DFT results

Compound  Space group  Functional  Conventional cell volume [Å³]  Number of atoms in the cell
Ga2AgPSe2  #119  PET-OMat-S (machine-learned potential)  289.2  12